Computed values

orthorhombic Sc<sub>2</sub>Ni<sub>3</sub>Si<sub>5</sub> (Ibam, #72) by r²SCAN => unit cell volume 554.4 Å³, number of atoms in the cell 40
orthorhombic Fe<sub>3</sub>O<sub>4</sub> (Imma, #74) by r2SCAN+U => unit cell volume (Z = 4) 300.7 Å³
monoclinic FeCd<sub>2</sub>SeTe<sub>2</sub> (C2/m, #12) by MACE-MPA-0 (machine-learned potential) (remark: doubtful: the cells may differ in a second way, such as a distortion that only some of them made, so their differences needn't come from the stated change) => unit cell volume 609.1 Å³, number of formula units Z 4
rhombohedral Co<sub>3</sub>Cu<sub>3</sub>Al<sub>2</sub> (R-3m, #166) by PBE => unit cell volume (hexagonal axes) 286.3 Å³, number of atoms in the cell 24